Simulation summary

r2SCAN run on AgPd2Sr (space group No. 166) (remark: metallic, and in good metals electrons carry most of the heat) finished: Pugh ratio (K/G) = 2.71, speed of sound (longitudinal) = 4.01 km s⁻¹, shear-wave speed cs = 1.99 km s⁻¹, mean sound speed = 2.24 km s⁻¹, T_Debye = 244 K, κL,min = 0.60 W/m-K
r2SCAN run on AgAu4 (space group Immm) (remark: metallic, and in good metals electrons carry most of the heat) finished: Pugh ratio (K/G) = 6.09, speed of sound (longitudinal) = 3.22 km s⁻¹, shear-wave speed cs = 1.18 km s⁻¹, mean sound speed = 1.34 km s⁻¹, T_Debye = 154 K, κL,min = 0.46 W/m-K
r2SCAN+rVV10 run on La6SiP2Te3 (space group C2/m) (remark: metallic, and in good metals electrons carry most of the heat) finished: Pugh ratio (K/G) = 1.77, speed of sound (longitudinal) = 4.44 km s⁻¹, shear-wave speed cs = 2.52 km s⁻¹, mean sound speed = 2.80 km s⁻¹, T_Debye = 265 K, κL,min = 0.53 W/m-K
r2SCAN+U run on PdMnBi2O6 (space group No. 146) finished: Pugh ratio (K/G) = 2.42, speed of sound (longitudinal) = 4.42 km s⁻¹, shear-wave speed cs = 2.28 km s⁻¹, mean sound speed = 2.56 km s⁻¹, T_Debye = 324 K, κL,min = 0.91 W/m-K
r2SCAN run on Si64F (space group No. 215) (remark: metallic, and in good metals electrons carry most of the heat) finished: Pugh ratio (K/G) = 1.63, speed of sound (longitudinal) = 8.70 km s⁻¹, shear-wave speed cs = 5.05 km s⁻¹, mean sound speed = 5.61 km s⁻¹, T_Debye = 615 K, κL,min = 1.4 W/m-K
r2SCAN run on BaCaGa2 (space group P4/mmm) (remark: metallic, and in good metals electrons carry most of the heat) finished: Pugh ratio (K/G) = 1.60, speed of sound (longitudinal) = 3.72 km s⁻¹, shear-wave speed cs = 2.17 km s⁻¹, mean sound speed = 2.41 km s⁻¹, T_Debye = 234 K, κL,min = 0.48 W/m-K
r2SCAN run on AlCu3 (space group No. 71) (remark: metallic, and in good metals electrons carry most of the heat) finished: Pugh ratio (K/G) = 3.56, speed of sound (longitudinal) = 5.27 km s⁻¹, shear-wave speed cs = 2.38 km s⁻¹, mean sound speed = 2.69 km s⁻¹, T_Debye = 349 K, κL,min = 1.1 W/m-K
r2SCAN run on Bi2Ti4O11 (space group C2/c) finished: Pugh ratio (K/G) = 1.85, speed of sound (longitudinal) = 5.88 km s⁻¹, shear-wave speed cs = 3.29 km s⁻¹, mean sound speed = 3.67 km s⁻¹, T_Debye = 473 K, κL,min = 1.3 W/m-K